Q: What does r2SCAN give for the La-Y-Pt compound LaY2Pt [Cmcm, orthorhombic]?
A: The μ_La is 0.13 μ_B and the μ_Y is 0.12 μ_B.

Q: What does r2SCAN give for CaCuSF [P4/nmm, tetragonal]?
A: The Cu 3d orbital occupancy per atom is 9.8, the occupied Cu 3d band center relative to the valence band maximum is -2.07 eV, the S 3p orbital occupancy per atom is 5.2, the occupied S 3p band center relative to the valence band maximum is -3.81 eV, the F 2p orbital occupancy per atom is 5.8 and the occupied F 2p band center relative to the valence band maximum is -6.21 eV.

Task: estimate the r2SCAN result for the iron boride Fe5B2 [Cmmm, orthorhombic].
Answer: logarithmic volume derivative of the magnetic moment 0.69 and bulk modulus (K) 206 GPa

Task: estimate the r2SCAN result for the Mg-Ag-Ga compound MgAg3Ga7 [P3m1, trigonal].
Answer: computed E_gap 0.0 eV

Q: What does r2SCAN give for the (011) facet of calcium magnesium boride CaMgB14 [Imma, orthorhombic] (CaB2 termination above 2 B)?
A: The displacement of surface calcium atoms away from the middle of the slab is 0.11 Å and the displacement of surface boron atoms away from the middle of the slab is -0.28 Å.

Q: What does r2SCAN+rVV10 give for the indium selenide In3Se4 [R-3m, rhombohedral]?
A: The ΔEf is -0.7 eV/atom.

Q: What does r2SCAN+SOC give for Na2Cd2GeSn [P-6m2, hexagonal] (in the Na2Zn2GeSn lattice)?
A: The density of states N(E) averaged over approximately EF ± 0.2 eV is 0.320 states/eV per atom.

Q: What does HSE06 give for the cobalt zinc germanide Co2ZnGe2 [P-3m1, trigonal]?
A: The bulk modulus B is 162 GPa.

Q: What does r2SCAN give for the iron nickel indium nitride Fe2NiInN [P4/mmm, tetragonal]?
A: The modulus of rigidity (G) is 84.9 GPa, the elastic modulus is 218 GPa, the Poisson ratio is 0.28, the volumetric mass density is 8.42 g/cm³, the bulk modulus (K) is 166 GPa and the universal anisotropy index A^U is 0.06.

Q: What does HSE06 give for the Co-Ru-Cu compound CoRuCu10 [Cm, monoclinic] (Imm2 atomic arrangement)?
A: The density of states N(E) averaged over approximately EF ± 0.4 eV is 0.307 states/eV per atom, the electron spin polarization in an energy window around EF is 4.94 % and the highest spin magnetic moment among all atomic sites is 2.196 μ_B.

Q: What does r2SCAN give for the sodium actinium ruthenium hydride NaAcRuH6 [P3m1, trigonal]?
A: The EFG Vzz (Na) is 1.61 ×10²¹ V/m², the ηQ(Na) is 0.00, the magnitude of e²qQ/h at the Na site is 4.05 MHz, the frequency of the uppermost Na NQR line is 2.03 MHz, the EFG Vzz (Ac) is 14.3 ×10²¹ V/m² and the ηQ(Ac) is 0.00.

Q: What does r2SCAN give for the La-Zn-Ga compound La2Zn7Ga [P4mm, tetragonal]?
A: The modulus of rigidity (G) is 38 GPa and the elastic modulus is 97 GPa.

Q: What does r2SCAN give for cubic Laves phase HfFe2?
A: The N(EF) is 0.47 per eV per atom.

Q: What does r2SCAN give for the zinc beryllium selenide ZnBeSe2 [P3m1, trigonal] (for T = 600 K)?
A: The 100 × F_cubic/F_harmonic at classical thermal displacements is 26, the percentage contribution of four-phonon processes to the scattering of heat-carrying phonons is 18 and the coherence contribution to lattice thermal conductivity in percent is 1.

Q: What does r2SCAN give for the scandium gallium boride Sc2GaB2 [P-6m2, hexagonal]?
A: The ΔEf is -0.7 eV/atom.

Task: estimate the r2SCAN result for the Ta-Cr-Al compound Ta6Cr5Al [Immm, orthorhombic].
Answer: modulus of rigidity (G) 75.7 GPa, elastic modulus 203 GPa, Poisson ratio 0.34, volumetric mass density 12.7 g/cm³, bulk modulus (K) 207 GPa and universal anisotropy index A^U 0.19

Q: What does r2SCAN give for the lanthanum magnesium nickel silicide La2MgNi4Si3 [P-4m2, tetragonal]?
A: The bulk modulus B is 115 GPa.

Q: What does r2SCAN+rVV10 with HSE06 band edges give for a Te-on-Cd antisite (TeCd) in cadmium telluride (CdTe)?
A: The zero-phonon transition energy for electron capture by the q = +1 defect is 1.09 eV, the relaxation energy for electron capture in charge state +1 is 0.39 eV, the average phonon energy for electron capture in charge state +1 is 13 meV, the classical energy barrier to non-radiative electron capture by the defect in charge state +1 is 0.32 eV, the luminescence peak if a centre of charge +1 captures an electron radiatively is 0.71 eV and the spectral width of the emission at T = 300 K (e⁻ capture, initial q = +1) is 0.34 eV.

Q: What does PBEsol give for the Sr-Pt-Zn compound Sr2PtZn [Amm2, orthorhombic]?
A: The average volume per atom is 28 Å^3/atom.

Task: estimate the PBEsol result for the nickel indium carbide Ni6In2C [Fm-3m, cubic] (remark: without LO-TO splitting).
Answer: highest Γ-point phonon frequency 633 1/cm

Q: What does optB88-vdW give for V4Se7S [P3m1] (spins ferromagnetic)?
A: The density of states N(E) averaged over approximately EF ± 0.4 eV is 0.626 states/eV per atom, the electron spin polarization in an energy window around EF is 28.17 % and the highest spin magnetic moment among all atomic sites is 1.050 μ_B.

Task: estimate the r2SCAN+rVV10 result for Ca6PN2I3 [C2/m].
Answer: mh* (18° from c) 8.6 m_e, hole effective mass along [010] 12 m_e and hole effective mass at 18° from the a* axis 12 m_e

Q: What does Meep, on r2SCAN give for Mn3PtN antiperovskite?
A: The ER of the wire-grid polarizer (WGP) at 193 nm is 16.3 dB and the optical transmission through the wire-grid polarizer (WGP) at 193 nm is 27 %.

Q: What does r2SCAN give for the yttrium vanadium germanide YV6Ge6 [Immm, orthorhombic]?
A: The N(EF) is 0.32 per eV per atom.

Q: What does HSE06 with spin–orbit coupling give for holes in Na3LiP2O7 [C2221] (remark: The holes are so heavy that they may hop rather than move in bands, which the calculation assumes)?
A: The S (900 K, doping 1e+18 cm⁻³) is 855 μV K⁻¹, the S (900 K, doping 1e+19 cm⁻³) is 657 μV K⁻¹, the S (900 K, doping 1e+20 cm⁻³) is 458 μV K⁻¹ and the S (900 K, doping 1e+21 cm⁻³) is 261 μV K⁻¹.

Q: What does r2SCAN give for TiCuGa [Imma]?
A: The spectral width of the hyperbolic regime is 0.00 eV and the average interband ε₂ between 800 and 2500 nm is 36.

Task: estimate the r2SCAN+rVV10 shifted to the HSE06 gap result for BaSeF [C2/m, monoclinic].
Answer: direct absorption onset at α = 1 μm⁻¹ 3.08 eV, computed excess of the optical onset over the energy gap 0.15 eV, direct absorption onset at α = 10 μm⁻¹ 3.54 eV, direct absorption coefficient at 589 nm 0.00 per μm and maximum theoretical PV efficiency for a 0.5-micrometer-thick absorber (direct absorption only) 3.6 %

Task: estimate the r2SCAN result for the La-Ni-Zn-Ga compound La2Ni4ZnGa3 [P-4m2, tetragonal] (-1.2% uniaxial deformation along [110]).
Answer: average volume per atom 17 Å^3/atom

Q: What does r2SCAN give for the Ba-Ca-Mg compound Ba5CaMg4 [P4/mmm, tetragonal] (remark: metallic, and in good metals electrons carry most of the heat)?
A: The B/G ratio is 1.48, the longitudinal sound velocity vL is 3.06 km s⁻¹, the shear sound velocity is 1.83 km s⁻¹, the average sound speed v_avg is 2.02 km s⁻¹, the characteristic Debye temperature Θ is 170 K and the minimum lattice thermal conductivity is 0.30 W/(m K).

Task: estimate the r2SCAN+rVV10 result for NpSe2Cl2 [C2/m, monoclinic].
Answer: magnetic moment per atom 0.0 μB per atom

Q: What does r2SCAN shifted to the HSE06 gap give for the silver indium hafnium sulfide AgInHfS4 [Imma, orthorhombic]?
A: The computed excess of the optical onset over the energy gap is 0.23 eV, the direct absorption onset at α = 10 μm⁻¹ is 2.56 eV, the direct absorption coefficient at 589 nm is 2.1 per μm and the maximum theoretical PV efficiency for a 0.5-micrometer-thick absorber (direct absorption only) is 24.2 %.

Q: What does r2SCAN give for the vanadium palladium nitride V2PdN [R3m, rhombohedral]?
A: The N(EF) is 0.58 per eV per atom.